First-principles data

Q: What does r²SCAN give for MgAg on a GaN(0001) substrate?
A: The interface energy per unit area is 1.06 J/m².

Task: estimate the r²SCAN result for ScP on GaN(000-1).
Answer: interface energy per unit area 0.84 J/m²

Q: What does r²SCAN give for NbIr on a ZnO(0001̄) substrate?
A: The interface energy per unit area is -1.20 J/m².

Task: estimate the r²SCAN result for VNi₂Ga on an AlGaN₂(0001) substrate.
Answer: interface energy per unit area 1.77 J/m²

Q: What does r²SCAN give for Lu₃Si₅ on a diamond(111) substrate?
A: The interface energy per unit area is 2.62 J/m².

Task: estimate the r²SCAN result for YRh₂ on an AlSb(001) substrate.
Answer: interface energy per unit area 0.25 J/m²

Task: estimate the r²SCAN result for Ir on an InAlP₂(110) substrate.
Answer: interface energy per unit area 0.554 J/m²

Q: What does r²SCAN give for Pb on 4H-SiC(000-1)?
A: The interface energy per unit area is 2.08 J/m².